DFT results

Within r2SCAN, Al5BeZn5Mg4Li4NaTe20 (I-4) is found to have a unit cell volume of 2430 Å³ and a number of atoms in the cell of 80.